compound & symmetry & method & conventional cell volume (6 atoms) [Å³] \\
\hline
orthorhombic MgAlB2C2 & Pmm2, no. 25 & PET-OMat-S (machine-learned potential) & 64.20 \\